## Zr3Sc3Ru2Pd4 (I4/mmm)
HSE results
unit cell volume (Z = 2): 426.3 Å³

## HfSi2O6 (C222)
PET-OMat-S (machine-learned potential) results
unit cell volume (18 atoms): 310.1 Å³

## TaRuPt2 (I4/mmm)
r²SCAN results
unit cell volume (8 atoms): 121.8 Å³

## ZrTe3 (P4/mmm)
DFT-LDA results
conventional cell volume (Z = 1): 108.0 Å³